First-principles data

## rhombohedral Ga₃AlO₆ (space group R3̄, #148), interstitial aluminum
r2SCAN with HSE06 band edges results
remark: further charges may be stable
unpaired electron number in the q = +3 state: 0.00
unpaired electron number in the q = +2 state: 1

## orthorhombic CaYCuSe₂S (space group Cmcm, #63)
r2SCAN results
remark: has imaginary modes
most imaginary phonon frequency: -16 cm-1
ω_max: 289 cm-1
frequency of the highest longitudinal optical (LO) mode at the Γ point: 289 cm-1

## monoclinic NiTi₂N₃ (space group C2/m, #12)
r2SCAN results
bulk modulus K: 225 GPa

## tetragonal SrTiO₃ (space group I4/mcm, #140), chlorine atom occupying an oxygen lattice site, on the 4a site, fractional coordinates 0, 0, 0.25
r2SCAN with HSE06 band edges results
remark: further charges may be stable; By its imaginary polar vibration the perfect crystal would distort at 0 K, and these numbers are for the undistorted form
transition level ε(1+/0) measured from the VBM: 3.38 eV
transition level ε(1+/0) measured down from the CBM: 0.00 eV

## cubic Sc₃TlC (3 1 0) surface (space group Pm3̄m, #221)
r2SCAN results
specific surface energy: 1.91 J/m2

## tetragonal PbTiO₃(100)/rhombohedral YI₃(0001) heterojunction
r2SCAN+rVV10 with HSE06 band edges results
ΔEv (PbTiO₃ relative to YI₃): 0.99 eV
ΔEc (PbTiO₃ relative to YI₃): 0.47 eV

## PrAg3Te3 (space group R-3)
r2SCAN results
shear modulus G: 13 GPa
tensile modulus: 35 GPa

## tetragonal BaWO₄(001) covered by cubic TiIr₃(100)
r2SCAN+rVV10 results
minimum distance across the interface d_min: 1.98 Å
dipole potential step across the interface: 1.09 eV

## tetragonal LaCo₂B₂ (space group I4/mmm, #139), pressurized to 12 GPa
r2SCAN+SOC results
average volume per atom: 12.2 Å3/atom

## tetragonal Pb₃SnSeTe₃ (space group P4/mmm, #123)
PET-OMat-S (machine-learned potential) results
elastic stiffness constant C44: 10.56 GPa
ν (Hill average): 0.287
longitudinal sound velocity vl (polycrystalline): 2.975 km/s
shear sound speed (polycrystalline): 1.626 km/s
ΘD (elastic): 167.4 K

## orthorhombic SiSe₂ (space group Cmc2₁, #36)
r2SCAN+rVV10 results
conduction-band mass along the layers: 0.24 mₑ
me* (DOS): 0.59 mₑ
electron effective density of states (Nc) at room temperature: 1.1e+19 per cm³
energy offset of the second conduction band from the first: 0.00 eV
hole effective mass: 0.75 mₑ
hole eff. mass (in-plane): 0.50 mₑ

## monoclinic In₄WO₅ (space group P2₁, #4)
r2SCAN results
ρ_calc: 7.44 g/cm3
energy above the convex hull of competing phases: 45 meV atom⁻¹
crystal binding energy relative to isolated atoms: 4.69 eV atom⁻¹
DOS at EF: 0.09 per eV per atom

## Na2Pa2HfSe6 (space group C2/m)
r2SCAN+rVV10 results
average Bader charge of Na: 0.86 e
average Bader charge of Pa: 1.91 e
average Bader charge of Hf: 1.89 e
average Bader charge of Se: -1.24 e

## α-BeCl₂, oxygen atom occupying a chlorine lattice site
HSE06 results
transition level ε(1+/0) measured from the VBM: 1.37 eV
transition level ε(1+/0) measured down from the CBM: 6.48 eV
transition level ε(0/1-) measured from the VBM: 2.56 eV
transition level ε(0/1-) measured down from the CBM: 5.29 eV

## PbSi7C3Ge5 (space group R3m), at 12 GPa
r2SCAN results
average volume per atom: 16.3 Å3/atom

## C16 Zr₂Fe
PBEsol results
density of states within about 0.4 eV of the Fermi energy: 1.089 states/eV per atom
maximum phonon frequency at Γ (simulation cell): 255.0 cm-1

## hexagonal Sc₆CuAs₂ (space group P6̄2m, #189)
r2SCAN results
magnetic polarization J: 0.36 T
spin polarisation at the Fermi level: 60 %

## orthorhombic PtRh₃ (space group Cmmm, #65)
PBEsol results
remark: without LO-TO splitting
top zone-centre optical mode: 243 cm-1

## tetragonal La₂Pt₄AlSi₃ (space group P4̄m2, #115)
r2SCAN results
energy width ΔE of the hyperbolic window: 0.00 eV
mean interband ε″ (800–2500 nm): 33

## tungstenite (WS₂) (space group P6₃/mmc, #194), complex of a nitrogen atom occupying a sulfur lattice site and a chlorine atom occupying a sulfur lattice site
HSE06 results
binding energy Eb (Fermi level at the valence band maximum, energy cost of separating the pair): 0.56 eV
binding energy Eb (Fermi level in the middle of the gap, energy cost of separating the pair): 0.78 eV
binding energy Eb (Fermi level at the conduction band minimum, energy cost of separating the pair): 0.38 eV
binding energy Eb (neutral pair from neutral constituents, energy cost of separating the pair): 1.67 eV

## rhombohedral Re₂SSeTe₂ (space group R3m, #160)
LDA results
remark: doubtful: it includes the strain energy of another functional's geometry
heat of formation: -0.03 eV atom⁻¹

## Fm-3m Al(110) on I4/mmm Bi2O2Se(103)
r2SCAN+rVV10 results
minimum distance across the interface d_min: 1.82 Å

## monoclinic Ca₄SiN₄ (space group P2₁/c, #14), electron carriers
HSE06 + spin-orbit coupling results
Seebeck coefficient (1e+18 cm⁻³ doping, 300 K): -406 μV/K
Seebeck coefficient (1e+19 cm⁻³ doping, 300 K): -216 μV/K
Seebeck coefficient (1e+20 cm⁻³ doping, 300 K): -72 μV/K

## tetragonal Cs₂MnI₂Br₄ (space group I4/mmm, #139)
r2SCAN + spin-orbit coupling results
Mn orbital magnetic moment (spin quantization axis along c): 0.030 μ_B
local orbital moment on Br for spin quantisation along the a axis: 0.007 μ_B